We ran DFT-r2SCAN on HgAg4F12 in Immm and found that its convex hull distance ΔE_hull is 39 meV per atom, its atomisation energy per atom is 2.60 eV per atom, its density of states at the Fermi level is 0.12 per eV per atom, its γ_bare is 4.9 mJ/(mol K²), its ρ is 5.18 g/cm^3 and its SOC-corrected formation energy is -1.282 eV per atom.
When Cu3Sc3Ge2Si in P-62m is calculated with DFT-r2SCAN, the convex hull distance ΔE_hull is 0.0 meV per atom, the atomisation energy per atom is 4.73 eV per atom, the density of states at the Fermi level is 0.15 per eV per atom, the γ_bare is 3.24 mJ/(mol K²) and the ρ is 5.81 g/cm^3.
When CuErSb2 in P4/nmm is calculated with DFT-r2SCAN (remark: 4f levels left out), the convex hull distance ΔE_hull is 9 meV per atom, the density of states at the Fermi level is 0.29 per eV per atom, the γ_bare is 2.76 mJ/(mol K²), the ρ is 8.82 g/cm^3 and the SOC-corrected formation energy is -0.660 eV per atom.
When IrNi5 in Amm2 is calculated with DFT-r2SCAN, the convex hull distance ΔE_hull is 61 meV per atom, the atomisation energy per atom is 5.01 eV per atom, the density of states at the Fermi level is 1.26 per eV per atom, the γ_bare is 17.76 mJ/(mol K²), the ρ is 11.85 g/cm^3 and the SOC-corrected formation energy is 0.048 eV per atom.
We ran DFT-r2SCAN on Pt4Pd7W in P-1 and found that its convex hull distance ΔE_hull is 32 meV per atom, its atomisation energy per atom is 5.06 eV per atom, its density of states at the Fermi level is 0.92 per eV per atom, its γ_bare is 25.9 mJ/(mol K²), its ρ is 15.74 g/cm^3 and its SOC-corrected formation energy is -0.104 eV per atom.
We ran DFT-r2SCAN on Rh8Co in I4/mmm and found that its convex hull distance ΔE_hull is 36 meV per atom, its atomisation energy per atom is 5.33 eV per atom, its density of states at the Fermi level is 1.31 per eV per atom, its γ_bare is 27.72 mJ/(mol K²) and its ρ is 12.07 g/cm^3.
We ran DFT-r2SCAN on Bi12SbO20 in I23 and found that its convex hull distance ΔE_hull is 48 meV per atom, its atomisation energy per atom is 3.90 eV per atom, its density of states at the Fermi level is 0.25 per eV per atom, its γ_bare is 19.1 mJ/(mol K²), its ρ is 8.91 g/cm^3 and its SOC-corrected formation energy is -1.123 eV per atom.
We ran DFT-r2SCAN on Mg2Pd4Ga3 in C2/m and found that its convex hull distance ΔE_hull is 13 meV per atom, its atomisation energy per atom is 3.79 eV per atom, its density of states at the Fermi level is 0.33 per eV per atom, its γ_bare is 6.93 mJ/(mol K²) and its ρ is 8.09 g/cm^3.
We ran r2SCAN+rVV10 on Bi8Pt3Co in P2/m and found that its convex hull distance ΔE_hull is 50 meV per atom, its atomisation energy per atom is 3.80 eV per atom, its density of states at the Fermi level is 0.32 per eV per atom, its γ_bare is 8.9 mJ/(mol K²), its ρ is 12.6 g/cm^3 and its SOC-corrected formation energy is -0.089 eV per atom.
When CuPdRh in Pmmn is calculated with DFT-r2SCAN, the convex hull distance ΔE_hull is 87 meV per atom, the atomisation energy per atom is 4.47 eV per atom, the density of states at the Fermi level is 0.90 per eV per atom, the γ_bare is 6.39 mJ/(mol K²) and the ρ is 11.21 g/cm^3.
When Ga4Ir2La3 in C2/m is calculated with DFT-r2SCAN, the convex hull distance ΔE_hull is 42 meV per atom, the atomisation energy per atom is 4.95 eV per atom, the density of states at the Fermi level is 0.62 per eV per atom, the γ_bare is 13.14 mJ/(mol K²), the ρ is 8.82 g/cm^3 and the SOC-corrected formation energy is -0.792 eV per atom.
We ran DFT-r2SCAN on Sn2Pt5Ca in Immm and found that its convex hull distance ΔE_hull is 161 meV per atom, its atomisation energy per atom is 5.18 eV per atom, its density of states at the Fermi level is 0.35 per eV per atom, its γ_bare is 6.64 mJ/(mol K²), its ρ is 13.47 g/cm^3 and its SOC-corrected formation energy is -0.514 eV per atom.
When Mn2Ac2RaO7 in I4/mmm is calculated with r2SCAN+U, the convex hull distance ΔE_hull is 0.0 meV per atom, the density of states at the Fermi level is 0.08 per eV per atom, the γ_bare is 2.4 mJ/(mol K²), the ρ is 8.73 g/cm^3 and the SOC-corrected formation energy is -2.950 eV per atom.
We ran DFT-r2SCAN on Cu2PrGe2 in I4/mmm and found that its convex hull distance ΔE_hull is 0.0 meV per atom, its density of states at the Fermi level is 0.25 per eV per atom, its γ_bare is 2.95 mJ/(mol K²) and its ρ is 7.77 g/cm^3.
When Al5Ag7Sr in Imm2 is calculated with DFT-r2SCAN, the convex hull distance ΔE_hull is 5 meV per atom, the atomisation energy per atom is 3.23 eV per atom, the density of states at the Fermi level is 0.28 per eV per atom, the γ_bare is 8.6 mJ/(mol K²) and the ρ is 6.91 g/cm^3.
We ran DFT-r2SCAN on GaNi3Ca3 in Cmcm and found that its convex hull distance ΔE_hull is 16 meV per atom, its atomisation energy per atom is 3.55 eV per atom, its density of states at the Fermi level is 0.52 per eV per atom, its γ_bare is 8.54 mJ/(mol K²) and its ρ is 4.38 g/cm^3.
When Tb4FeGa6Ge6 in Im-3m is calculated with DFT-r2SCAN, the convex hull distance ΔE_hull is 73 meV per atom, the density of states at the Fermi level is 0.32 per eV per atom, the γ_bare is 12.8 mJ/(mol K²), the ρ is 8.09 g/cm^3 and the net magnetisation without the 4f contribution is 0.00 μB per formula unit.
We ran DFT-r2SCAN on SnGa3Ir4Y2 in P-4m2 and found that its convex hull distance ΔE_hull is 36 meV per atom, its atomisation energy per atom is 5.60 eV per atom, its density of states at the Fermi level is 0.42 per eV per atom, its γ_bare is 10.0 mJ/(mol K²), its ρ is 11.31 g/cm^3 and its SOC-corrected formation energy is -0.726 eV per atom.
When omega-elemental iron (Fe) is calculated with DFT-r2SCAN, the convex hull distance ΔE_hull is 144 meV per atom, the atomisation energy per atom is 4.52 eV per atom, the density of states at the Fermi level is 0.66 per eV per atom, the γ_bare is 1.55 mJ/(mol K²) and the ρ is 7.55 g/cm^3. As measured, Fe (Im-3m) has a cohesive energy of 4.2 eV per atom (sublimation energy). As measured, Fe (α, Im-3m) has a Sommerfeld coefficient of 4.98 mJ/(mol K²) (low-temperature specific heat) and a density of 7.87 g/cm³.
We ran DFT-r2SCAN on Ca2LaNi in Amm2 and found that its convex hull distance ΔE_hull is 65 meV per atom, its atomisation energy per atom is 3.25 eV per atom, its density of states at the Fermi level is 0.78 per eV per atom, its γ_bare is 7.36 mJ/(mol K²) and its ρ is 3.52 g/cm^3.
When Al6PtTb2Si4 in R-3m is calculated with DFT-r2SCAN (remark: 4f levels left out), the convex hull distance ΔE_hull is 0.0 meV per atom, the density of states at the Fermi level is 0.21 per eV per atom, the γ_bare is 6.5 mJ/(mol K²), the ρ is 5.16 g/cm^3 and the SOC-corrected formation energy is -0.580 eV per atom.
When MgZr2Cu6 in P6/mmm is calculated with DFT-r2SCAN, the convex hull distance ΔE_hull is 109 meV per atom, the atomisation energy per atom is 4.12 eV per atom, the density of states at the Fermi level is 0.55 per eV per atom, the γ_bare is 11.61 mJ/(mol K²) and the ρ is 7.29 g/cm^3.
We ran DFT-r2SCAN on AgPd2Sc2 in C2/c and found that its convex hull distance ΔE_hull is 90 meV per atom, its atomisation energy per atom is 4.47 eV per atom, its density of states at the Fermi level is 0.57 per eV per atom, its γ_bare is 6.65 mJ/(mol K²) and its ρ is 7.52 g/cm^3.
We ran r2SCAN+U+rVV10 on NiTl2I6 in C2/m and found that its convex hull distance ΔE_hull is 118 meV per atom, its density of states at the Fermi level is 0.49 per eV per atom, its γ_bare is 10.35 mJ/(mol K²), its ρ is 6.54 g/cm^3 and its SOC-corrected formation energy is -0.278 eV per atom.
When Au2Mg2La3Si4 in Immm is calculated with DFT-r2SCAN, the convex hull distance ΔE_hull is 25 meV per atom, the atomisation energy per atom is 4.47 eV per atom, the density of states at the Fermi level is 0.40 per eV per atom, the γ_bare is 10.3 mJ/(mol K²), the ρ is 6.49 g/cm^3 and the SOC-corrected formation energy is -0.788 eV per atom.
We ran DFT-r2SCAN on Sr2SnGe2 in P4/mbm and found that its convex hull distance ΔE_hull is 50 meV per atom, its atomisation energy per atom is 3.53 eV per atom, its density of states at the Fermi level is 0.43 per eV per atom, its γ_bare is 5.05 mJ/(mol K²), its ρ is 5.25 g/cm^3 and its SOC-corrected formation energy is -0.611 eV per atom.
When Mg2Ir5AlSi2 in P4/mbm is calculated with DFT-r2SCAN, the convex hull distance ΔE_hull is 80 meV per atom, the atomisation energy per atom is 5.86 eV per atom, the density of states at the Fermi level is 0.30 per eV per atom, the γ_bare is 7.0 mJ/(mol K²), the ρ is 12.34 g/cm^3 and the SOC-corrected formation energy is -0.638 eV per atom.
When AgY2La in P4mm is calculated with DFT-r2SCAN, the convex hull distance ΔE_hull is 42 meV per atom, the atomisation energy per atom is 3.88 eV per atom, the density of states at the Fermi level is 0.90 per eV per atom, the γ_bare is 8.52 mJ/(mol K²) and the ρ is 5.85 g/cm^3.
When Ni3Al2Si in Cmmm is calculated with DFT-r2SCAN, the convex hull distance ΔE_hull is 89 meV per atom, the atomisation energy per atom is 4.83 eV per atom, the density of states at the Fermi level is 0.35 per eV per atom, the γ_bare is 4.98 mJ/(mol K²) and the ρ is 6.23 g/cm^3.
We ran DFT-r2SCAN on Nb5S4 in I4/m and found that its convex hull distance ΔE_hull is 12 meV per atom, its atomisation energy per atom is 5.91 eV per atom, its density of states at the Fermi level is 0.53 per eV per atom, its γ_bare is 11.34 mJ/(mol K²) and its ρ is 6.33 g/cm^3.
We ran DFT-r2SCAN on ZnCu6Pt5 in Immm and found that its convex hull distance ΔE_hull is 31 meV per atom, its atomisation energy per atom is 4.66 eV per atom, its density of states at the Fermi level is 0.36 per eV per atom, its γ_bare is 10.2 mJ/(mol K²), its ρ is 14.78 g/cm^3 and its SOC-corrected formation energy is -0.206 eV per atom.
When ZnFe2Hf3 in P4/mmm is calculated with DFT-r2SCAN, the convex hull distance ΔE_hull is 54 meV per atom, the atomisation energy per atom is 5.16 eV per atom, the density of states at the Fermi level is 0.49 per eV per atom, the γ_bare is 6.96 mJ/(mol K²), the ρ is 12.02 g/cm^3 and the SOC-corrected formation energy is -0.185 eV per atom.